Simulation summary

## amorphous aluminum-hafnium-oxygen (25 at.% Al, 12.5 at.% Hf and 62.5 at.% O), interstitial C (Cᵢ)
HSE06 results
remark: this method failed its lab check; a learned potential made the glass
standard deviation of the (-3/-4) charge transition level above the VBM across sites: 0.66 eV
standard deviation of the (+4/+2) charge transition level above the VBM across sites: 0.25 eV
standard deviation of the (+2/0) charge transition level above the VBM across sites: 0.34 eV
standard deviation of the (0/-2) charge transition level above the VBM across sites: 0.30 eV
standard deviation of the (-2/-4) charge transition level above the VBM across sites: 0.32 eV
standard deviation of the (+2/-1) charge transition level above the VBM across sites: 0.23 eV